First-principles data

We ran r²SCAN+rVV10 on Li2PbPdCl8 (P-1, triclinic) and found that its energy separation between the two highest valence bands is 0.21 eV.

When a Ba4ZrO6(01-12) slab (R-3c, rhombohedral) (outermost layer O, subsurface Ba, from the bulk band edges) is calculated with DFT (r2SCAN), the CBM depth below vacuum is 1.02 eV.

We ran DFT (r2SCAN) on Y2Zr2O7 (yttrium zirconate) (Amm2, orthorhombic) and found that its net magnetic moment μ is 0.00 μB per atom.

We ran DFT (r2SCAN) on Sc6B6N2HF (R3m) and found that its mass per unit volume is 3.69 g/cm^3, its cohesive energy is 6.08 eV atom⁻¹ and its DOS at EF is 0.214 per eV per atom.

We ran r²SCAN+U+rVV10 with independent particles and r²SCAN+U+rVV10's gap, where absorption reaches 1 per μm on Cs2NaMoBr6 (Fm-3m, cubic) (remark: 0.63 eV above the gap) and found that its photon energy at which the absorption coefficient reaches 1 μm⁻¹ is 3.58 eV.

We ran hybrid DFT (HSE06) on PaVO4 (Cmmm) and found that its calculated electronic band gap is 2.42 eV.

When free carriers (electrons) in LaTiO2N (LTON) (I2_12_12_1, orthorhombic) is calculated with r²SCAN+SOC, the largest ratio of power factor to scattering time at 300 K is 27 ×10¹⁰ W/(m K² s), the largest ratio of power factor to scattering time at 600 K is 66 ×10¹⁰ W/(m K² s) and the largest ratio of power factor to scattering time at 900 K is 99 ×10¹⁰ W/(m K² s).

When Ta4Ir5 (I4/mmm, tetragonal) is calculated with DFT (r2SCAN), the electronic DOS in a window of about ±0.4 eV centered on the Fermi energy is 0.598 states/eV per atom.

We ran r²SCAN+rVV10 with HSE06 band edges on a Nb vacancy in Nb2PS10 (P2_12_12, orthorhombic) (Wyckoff position 4c at (0.21, 0.75, 0.43)) (remark: further charges may be stable) and found that its FWHM at 300 K of the luminescence from electron capture by a centre of charge 0 is 0.43 eV.

We ran r²SCAN+rVV10 shifted to the HSE06 gap on Rb3Ce2YTe6 (C2/m) and found that its calculated E_onset − Eg is 1.39 eV, its direct absorption onset at α = 10 μm⁻¹ is 4.04 eV, its direct-transition absorption coefficient α(589 nm) is 0.00 per μm and its η_max of an ideal 0.5 μm thick solar cell (direct transitions only) is 3.0 %.

When Zr2Cu2Sn (P4/mbm, tetragonal) is calculated with DFT (r2SCAN), the Zr 4d projected DOS at the Fermi level (states/eV per Zr atom) is 0.77, the Cu 3d projected DOS at the Fermi level (states/eV per Cu atom) is 0.12, the Sn 5s projected DOS at the Fermi level (states/eV per Sn atom) is 0.014 and the Sn 5p projected DOS at the Fermi level (states/eV per Sn atom) is 0.077.

When NaGa2VO6 (C2/c) is calculated with r²SCAN+SOC, the r2SCAN gap with SOC is 3.14 eV.